Simulation summary

Q: What does r²SCAN+rVV10 give for (NH4)2Cu2P6O18·8H2O in P-1, No. 2?
A: The total magnetic moment per atom is 0.0 μ_B/atom.

Q: What does r²SCAN and r²SCAN+rVV10 give for Se4 Y2 Zn1 in Fd-3m, No. 227?
A: The static k value is 15.

Q: What does r²SCAN+rVV10 give for Bi2 In3 S7 in Cmc21, No. 36 (at a temperature of 300 K)?
A: The median MFP of heat-carrying phonons is 11 nm, the median speed of heat-carrying phonons is 1.4 km/s and the median relaxation time of heat-carrying phonons is 7.9 ps.

Q: What does DFT (r2SCAN) give for Zr4GaC2P in P-6m2?
A: The absorption cross section per unit volume of a small sphere in water from 400 to 700 nm is 14 μm²/μm³ and the absorption cross section per unit volume of a small sphere in water from 700 to 1350 nm is 5.8 μm²/μm³.

Q: What does DFT-PBEsol give for Ag1 Au2 Cu1 in P4/mmm, No. 123 (remark: without LO-TO splitting)?
A: The highest optical phonon frequency at Γ is 200 cm^-1.

Q: What does r²SCAN+rVV10 give for Li1 Pa1 Pb1 S4 in Imma, No. 74?
A: The electron occupation of the 3p subshell per sulfur atom is 4.5 and the DOS-weighted average of E − E_VBM over occupied S 3p states is -2.12 eV.

Q: What does DFT (r2SCAN) give for Bi2 La1 O6 in P-31m, No. 162?
A: The density of states at the Fermi level with spin-orbit coupling is 0.41 per eV per atom.

Task: estimate the DFT (r2SCAN) result for Cu1 Pd3 Se6 in R3, No. 146.
Answer: ρ × λ (worst axis) 28.7 ×10⁻¹⁶ Ω m²

Task: estimate the DFT-PBEsol result for Ta4Zr2C3 in P3m1.
Answer: lowest ω_opt(Γ) (< 0 if imaginary) -38.72 cm^-1

Task: estimate the r²SCAN and r²SCAN+rVV10 result for BiInSe2 in R3m.
Answer: static k value 65

Task: estimate the r²SCAN+rVV10 with HSE06 band edges result for F-43m BP(110) deposited on I4/m Ga2Te5(101).
Answer: VBO (BP − Ga2Te5) -0.0831 eV and CBO (BP − Ga2Te5) 0.372 eV

Q: What does DFT-PBEsol give for indium oxide in P63/mmc, No. 194 (under 6 GPa pressure)?
A: The lowest ω_opt(Γ) (< 0 if imaginary) is 67.05 cm^-1.

Task: estimate the DFT (r2SCAN) result for In2 Ir1 Mg4 Pd1 in P-6m2, No. 187.
Answer: CIELAB lightness L* 79, CIE 1976 a* coordinate 4, CIELAB yellow-blue coordinate b* 6 and chroma C* 7

Task: estimate the r²SCAN+U+rVV10 result for C10H16CoO10 in P-1, No. 2.
Answer: elastic tensor component C24 -2.1 GPa, elastic tensor component C25 0.2 GPa, elastic tensor component C26 10.2 GPa, elastic tensor component C34 -1.1 GPa, elastic tensor component C35 23.8 GPa and elastic tensor component C36 1.9 GPa

Task: estimate the DFT (r2SCAN) result for Eu1 Tl3 in P63/mmc, No. 194.
Answer: ρ × λ (worst axis) 19.1 ×10⁻¹⁶ Ω m²

Task: estimate the DFT (r2SCAN) result for Ta2MoC2 in P4/nmm.
Answer: V/N 12 Å3/atom